First-principles data

DFT-r2SCAN predicts that AlCu3 [Pmmm, orthorhombic] has a spectral position of the reflectivity minimum of 520 nm and a R at the reflectance dip of 48 %.

DFT-r2SCAN predicts that CaScNi4 [F-43m] has a spectral position of the reflectivity minimum of 430 nm and a R at the reflectance dip of 49 %.

DFT-r2SCAN predicts that InAg12Mg3 [P4/mmm, tetragonal] has a spectral position of the reflectivity minimum of 460 nm and a R at the reflectance dip of 58 %.

DFT-r2SCAN gives Tl3Lu5 [P63/mcm, hexagonal] a spectral position of the reflectivity minimum of 620 nm and a R at the reflectance dip of 52 %.

DFT-r2SCAN gives InAu3Ba4 [Pmm2, orthorhombic] a spectral position of the reflectivity minimum of 400 nm and a R at the reflectance dip of 27 %.

r2SCAN+rVV10 gives AgCuSn2Te4 [Fmm2] a spectral position of the reflectivity minimum of 550 nm and a R at the reflectance dip of 34 %.

DFT-r2SCAN predicts that InZr [P4/mmm, tetragonal] has a spectral position of the reflectivity minimum of 520 nm and a R at the reflectance dip of 43 %.

DFT-r2SCAN predicts that Ti2GeC [R-3m, rhombohedral] has a spectral position of the reflectivity minimum of 610 nm and a R at the reflectance dip of 47 %.

DFT-r2SCAN predicts that TaZr3Y3N8 [R-3m, rhombohedral] has a spectral position of the reflectivity minimum of 650 nm and a R at the reflectance dip of 5 %.

r2SCAN+rVV10 predicts that La4SiAs2S [P2/m] has a spectral position of the reflectivity minimum of 540 nm and a R at the reflectance dip of 28 %.

DFT-r2SCAN predicts that Fe3MnTi2 [R-3m, rhombohedral] has a spectral position of the reflectivity minimum of 400 nm and a R at the reflectance dip of 49 %.

DFT-r2SCAN gives SrGa5 [I4/mmm] a spectral position of the reflectivity minimum of 470 nm and a R at the reflectance dip of 57 %.

DFT-r2SCAN gives Cu2ErSi2 [I4/mmm, tetragonal] a spectral position of the reflectivity minimum of 510 nm and a R at the reflectance dip of 44 %.

DFT-r2SCAN predicts that TaV6Mo5 [Cmmm] has a spectral position of the reflectivity minimum of 420 nm and a R at the reflectance dip of 55 %.

DFT-r2SCAN predicts that Ga2InNi [Cmcm, orthorhombic] has a spectral position of the reflectivity minimum of 420 nm and a R at the reflectance dip of 62 %.

DFT-r2SCAN gives ZnRu2Si [Fm-3m, cubic] a spectral position of the reflectivity minimum of 580 nm and a R at the reflectance dip of 25 %.

DFT-r2SCAN gives CuTi2Sb3 [P-4m2, tetragonal] a spectral position of the reflectivity minimum of 620 nm and a R at the reflectance dip of 46 %.

DFT-r2SCAN gives PtRhSc2 [P4/mmm, tetragonal] a spectral position of the reflectivity minimum of 420 nm and a R at the reflectance dip of 26 %.

DFT-r2SCAN gives ZrCu2Zn9 [I41/amd] a spectral position of the reflectivity minimum of 460 nm and a R at the reflectance dip of 54 %.

DFT-r2SCAN gives Zn2AuCu2 [P4/mbm, tetragonal] a spectral position of the reflectivity minimum of 620 nm and a R at the reflectance dip of 60 %.

DFT-r2SCAN gives C15 Rh2Ca a spectral position of the reflectivity minimum of 400 nm and a R at the reflectance dip of 55 %.

r2SCAN+rVV10 gives Bi2Sn3PdCa3 [P-62m, hexagonal] a spectral position of the reflectivity minimum of 660 nm and a R at the reflectance dip of 46 %.

DFT-r2SCAN gives PdBa2Ge3 [Fmmm, orthorhombic] a spectral position of the reflectivity minimum of 660 nm and a R at the reflectance dip of 35 %.

DFT-r2SCAN gives Zn2AgBa [Pmmn, orthorhombic] a spectral position of the reflectivity minimum of 420 nm and a R at the reflectance dip of 38 %.

DFT-r2SCAN gives AgCuMgLa [F-43m, cubic] a spectral position of the reflectivity minimum of 470 nm and a R at the reflectance dip of 46 %.

DFT-r2SCAN gives PdSnGe [F-43m] a spectral position of the reflectivity minimum of 610 nm and a R at the reflectance dip of 61 %.

DFT-r2SCAN predicts that Mg5AuIn [P4/mmm] has a spectral position of the reflectivity minimum of 540 nm and a R at the reflectance dip of 68 %.

DFT-r2SCAN gives Co2NbTi5Zr2 [P4/mbm, tetragonal] a spectral position of the reflectivity minimum of 450 nm and a R at the reflectance dip of 55 %.

DFT-r2SCAN gives Ba2PdGe6 [P-3m1] a spectral position of the reflectivity minimum of 490 nm and a R at the reflectance dip of 45 %.

DFT-r2SCAN gives Pd12MoMg3 [P4/mmm, tetragonal] a spectral position of the reflectivity minimum of 570 nm and a R at the reflectance dip of 58 %.

DFT-r2SCAN predicts that CuTmSb2 [P4/nmm, tetragonal] has a spectral position of the reflectivity minimum of 480 nm and a R at the reflectance dip of 47 %.

DFT-r2SCAN predicts that Ta2NbBe9 [R-3m] has a spectral position of the reflectivity minimum of 460 nm and a R at the reflectance dip of 47 %.